## TaAu$_{2}$ (P6$_{2}$22)
PBEsol results
magnetic moment: 0.00 μB per formula unit

## Nb$_{6}$CoAl (Pm-3)
r2SCAN results
net magnetic moment per formula unit: 1.07 μB

## V$_{2}$MoWO$_{10}$ (P-4)
WC results
remark: another spin order may be lower
magnetic moment per formula unit: 1.47 μB

## Co$_{9}$NiIr$_{2}$ (P-62m)
r²SCAN+rVV10 results
remark: another spin order may be lower
total spin moment: 17.76 μB/formula unit

## CoF$_{3}$ (C2/c)
r2SCAN results
total spin moment: 0.00 μB per formula unit

## Re$_{2}$Co$_{21}$B$_{6}$ (Fm-3m)
r2SCAN results
total spin moment: 23.64 μB/formula unit

## dolomite-type MgSn(BO$_{3}$)$_{2}$
HSE06 results
total magnetic moment: 0.00 μB per formula unit

## Ni$_{2}$TiSiO$_{6}$ (R3)
r²SCAN+U results
total magnetic moment per formula unit: 0.00 μB

## (NH$_{4}$)$_{4}$KMgZn$_{6}$In$_{2}$F$_{21}$ (C2)
r2SCAN results
magnetic moment: 0.00 μB/formula unit

## Mn$_{2}$OS (P2$_{1}$/m)
PBEsol results
net magnetic moment: 0.00 μB per formula unit

## AuCu3-type UAl$_{3}$
PBE0 results
remark: in its own antiferromagnetic order
net moment per formula unit: 0.00 μB

## BiSbSe$_{2}$S (C2/m)
r²SCAN+D4 results
total spin moment: 0.00 μB/formula unit